Calculated properties

compound  symmetry  functional  rigidity modulus [GPa]  Young's modulus E [GPa]  Poisson's ratio σ  volumetric mass density [g cm⁻³]  bulk modulus of elasticity [GPa]  universal anisotropy
Ni4Cu2Si7  C2/m  r²SCAN  75.3  196  0.30  5.47  162  0.58
Sr3PtGa10O20  C2/m  r²SCAN  51.1  132  0.29  5.55  104  0.43